DFT results

With r²SCAN, we obtain for RbCu4P3 [R-3m] a unit cell volume (hexagonal axes) of 429.0 Å³ and a number of atoms in the cell of 24.
Calculations on Li$_{3}$SbTe$_{3}$S [R3m] with PBE yield a unit cell volume (hexagonal axes, Z = 3) of 890.3 Å³ and a volume per atom of 37.09 Å³.
Calculations on ScTi$_{3}$Ag$_{4}$ [I4mm] with HSE12 yield a unit-cell volume of 282.4 Å³ and a number of formula units Z of 2.
With revM06, we obtain for Mg$_{2}$CdZnSe$_{4}$ [I$\bar{4}$2m] a volume of the unit cell (16 atoms) of 412.6 Å³ and a volume per atom of 25.79 Å³.
Calculations on Ca$_{3}$La$_{3}$Al$_{2}$GaSi$_{3}$ [C2] with PET-OMat-S (machine-learned potential) yield a cell volume V of 637.3 Å³ and a number of formula units Z of 2.
With r²SCAN, we obtain for Sn$_{3}$HfO$_{8}$ [C2/m] a cell volume (24 atoms) of 293.5 Å³.
With rev-vdW-DF2, we obtain for TaSn$_{3}$S$_{6}$Se$_{2}$ [Pm] a unit-cell volume (Z = 1) of 282.7 Å³.
With MACE-MPA-0+D3(BJ) (machine-learned potential), we obtain for SnGeBi$_{4}$Te$_{8}$ [Cm] a unit cell volume (28 atoms) of 912.8 Å³.
With PBEsol, we obtain for CaNiBN [P4/nmm] a unit cell volume (Z = 2) of 91.60 Å³ and a volume per atom of 11.45 Å³.
With PET-OMAD-S (machine-learned potential), we obtain for Ba$_{2}$SrZn [P4mm] a volume of the unit cell (4 atoms) of 170.0 Å³ and a volume per atom of 42.51 Å³.
Calculations on C40 chromium disilicide [P6$_{2}$22] with PBE yield a unit cell volume (9 atoms) of 107.0 Å³.
Calculations on TlBF$_{4}$ (thallium(I) tetrafluoroborate) [I4$_{1}$/amd] with r²SCAN yield a volume of the unit cell (24 atoms) of 407.0 Å³.
With r²SCAN+U+rVV10, we obtain for CdCl2-type NiCl2 [R-3m] a unit cell volume (hexagonal axes) of 179.4 Å³ and a number of atoms in the cell of 9.
Calculations on cinnabar HgTe [P3121] with r²SCAN+D4 yield a unit cell volume of 188.9 Å³ and a number of formula units Z of 3.
With LDA, we obtain for BiSb3STe5 [R3m] a cell volume (hexagonal axes) of 905.4 Å³ and a number of formula units Z of 3.
With PET-MAD-S 1.6 (machine-learned potential), we obtain for V5W3 [Cmmm] a unit-cell volume of 230.4 Å³, a number of formula units Z of 2 and a volume per atom of 14.40 Å³.
With optB88-vdW, we obtain for TiRuIrAl [P4mm] a volume of the unit cell of 56.88 Å³ and a number of atoms in the cell of 4.
With r²SCAN, we obtain for Ag$_{2}$F$_{5}$ [C2/m] a unit cell volume (Z = 4) of 453.3 Å³.
Calculations on BaThF$_{6}$ [Cm] with r²SCAN yield a conventional cell volume of 716.6 Å³ and a number of atoms in the cell of 48.
With r²SCAN, we obtain for NiPtF$_{6}$ [R$\bar{3}$] a cell volume (hexagonal axes) of 285.4 Å³ and a number of formula units Z of 3.
With HSE06, we obtain for LiVF6 [Fm-3m] a conventional cell volume of 441.6 Å³ and a number of atoms in the cell of 32.
With r²SCAN, we obtain for GaB$_{5}$As$_{6}$ [Cm] a unit cell volume (Z = 2) of 361.2 Å³.
With PBEsol, we obtain for Pb3GeSn2 [Imm2] a unit cell volume of 429.4 Å³ and a number of formula units Z of 2.
With r²SCAN, we obtain for Mg$_{2}$Au$_{3}$ [I4/mmm] a cell volume V of 175.0 Å³ and a number of formula units Z of 2.
Calculations on LaTh$_{2}$PS$_{4}$ [Pmc2$_{1}$] with r²SCAN yield a conventional cell volume (16 atoms) of 392.8 Å³.
Calculations on Y2GaS [R-3m] with r²SCAN yield a unit cell volume (hexagonal axes, 12 atoms) of 279.5 Å³.
With r²SCAN, we obtain for Sm$_{2}$Tc$_{3}$Si$_{4}$ [P$\bar{1}$] a volume of the conventional unit cell (18 atoms) of 299.0 Å³.
Calculations on Li$_{18}$Ga$_{5}$Si$_{3}$ [P3m1] with PBE yield a unit-cell volume (26 atoms) of 417.4 Å³ and a volume per atom of 16.05 Å³.
Calculations on CaTi$_{2}$Ir$_{2}$ [I4/mmm] with r²SCAN yield a unit cell volume of 193.8 Å³ and a number of atoms in the cell of 10.
Calculations on TiCrSi$_{2}$ [Pmn2$_{1}$] with r²SCAN yield a cell volume (Z = 2) of 110.9 Å³.
Calculations on Sr2TiSnO6 [P4/mmm] with BLYP+U yield a conventional cell volume of 135.6 Å³ and a number of formula units Z of 1.
Calculations on YTi$_{2}$N$_{2}$ [Immm] with r²SCAN yield a unit cell volume (10 atoms) of 137.6 Å³.